First-principles data

Formula	Symmetry	System	Functional	Result
Ga5H9	I4mm	-	rev-vdW-DF2	median photon energy of the optical transitions 4.939 eV
InTaO4	I41md	-	MVS	median photon energy of the optical transitions 8.256 eV
CaZnCdSO6	R3	-	HSE06	median photon energy of the optical transitions 12.25 eV
SO3	P21/c	(001) biaxial strain, ε = +2%	rev-vdW-DF2	median photon energy of the optical transitions 10.08 eV; strain energy 0.754 meV atom⁻¹; ⟨σ∥⟩ (tension positive) 0.862 GPa